compound, space group, theory, mean energy of a set of vacancies [eV]
intermetallic Pd2AgBi, Pmma, r2SCAN+rVV10, 0.42
erbium manganese germanide ErMnGe, Pnma, DFT-r2SCAN, 1.81
Ni4Ir, I4/m, DFT-r2SCAN, 1.61
Ni3Nb2Si Laves phase, -, DFT-PBEsol, 1.96